Computed values

Task: estimate the r2SCAN meta-GGA result for MnPt5Zn4 (P4/mmm).
Answer: hull distance 1 meV per atom, cohesive energy Ec 4.41 eV atom⁻¹, density of states at the Fermi level 0.23 per eV per atom, unenhanced Sommerfeld coefficient γ 5.5 mJ/(mol K²), density 15.03 g/cm^3 and formation energy with SOC -0.626 eV atom⁻¹

Q: What does PBEsol+DMFT give for hexagonal IrNi5 (No. 189) (at 4 GPa)?
A: The Sommerfeld coefficient γ is 51.522 mJ/(mol K²).

Q: What does r2SCAN meta-GGA give for orthorhombic LaNi2AsN (No. 63)?
A: The hull distance is 0.0 meV per atom, the cohesive energy Ec is 5.01 eV atom⁻¹, the density of states at the Fermi level is 0.70 per eV per atom, the unenhanced Sommerfeld coefficient γ is 8.30 mJ/(mol K²) and the density is 7.87 g/cm^3.

Q: What does r2SCAN meta-GGA give for hexagonal BaSr6Ca6 (No. 191)?
A: The hull distance is 67 meV per atom, the cohesive energy Ec is 1.89 eV atom⁻¹, the density of states at the Fermi level is 1.27 per eV per atom, the unenhanced Sommerfeld coefficient γ is 38.9 mJ/(mol K²) and the density is 2.16 g/cm^3.

Task: estimate the r2SCAN meta-GGA result for Y4NS3 (I4/mmm).
Answer: hull distance 99 meV per atom, cohesive energy Ec 5.86 eV atom⁻¹, density of states at the Fermi level 0.34 per eV per atom, unenhanced Sommerfeld coefficient γ 6.48 mJ/(mol K²) and density 4.91 g/cm^3

Q: What does r2SCAN meta-GGA give for tetragonal CrAl3 (No. 139)?
A: The hull distance is 20 meV per atom, the cohesive energy Ec is 3.75 eV atom⁻¹, the density of states at the Fermi level is 0.23 per eV per atom, the unenhanced Sommerfeld coefficient γ is 2.16 mJ/(mol K²) and the density is 3.74 g/cm^3.

Q: What does r2SCAN meta-GGA give for orthorhombic Y3Pd2Si3 (No. 63)?
A: The hull distance is 4 meV per atom, the cohesive energy Ec is 5.33 eV atom⁻¹, the density of states at the Fermi level is 0.30 per eV per atom, the unenhanced Sommerfeld coefficient γ is 5.60 mJ/(mol K²) and the density is 5.96 g/cm^3.

Task: estimate the r2SCAN meta-GGA result for hexagonal TmNiIn (No. 189).
Answer: hull distance 6 meV per atom, density of states at the Fermi level 0.80 per eV per atom, unenhanced Sommerfeld coefficient γ 5.67 mJ/(mol K²) and density 9.86 g/cm^3

Q: What does r2SCAN meta-GGA give for rhombohedral CdGa4P4S (No. 160)?
A: The S_vib at 50 K is 28 J/(mol K), the S_vib at 100 K is 86 J/(mol K), the S_vib at 200 K is 194 J/(mol K), the S_vib at 298 K is 277 J/(mol K), the S_vib at 600 K is 440 J/(mol K) and the S_vib at 1000 K is 564 J/(mol K).

Task: estimate the r2SCAN+rVV10 result for amorphous Ta60Nb33Zr7 oxide (remark: a learned potential made the glass).
Answer: S_vib at room temperature 2.41 k_B per atom and ZPE 71.6 meV per atom

Task: estimate the r2SCAN meta-GGA result for monoclinic V8CrMn2 (No. 12).
Answer: hull distance 48 meV per atom, cohesive energy Ec 4.34 eV atom⁻¹, density of states at the Fermi level 1.06 per eV per atom, unenhanced Sommerfeld coefficient γ 27.4 mJ/(mol K²) and density 6.69 g/cm^3

Task: estimate the r2SCAN meta-GGA result for PbFCl-type TbOCl.
Answer: heat capacity Cv at 50 K 16.5 J/(mol K), heat capacity Cv at 100 K 36.6 J/(mol K), heat capacity Cv at 200 K 56.1 J/(mol K), heat capacity Cv at 298 K 64.5 J/(mol K), heat capacity Cv at 600 K 71.7 J/(mol K) and heat capacity Cv at 1000 K 73.8 J/(mol K)